Simulation summary

## rocksalt PbPo
DFT-r2SCAN results
relative total energy of the zincblende (ZB) structure: 222 meV/atom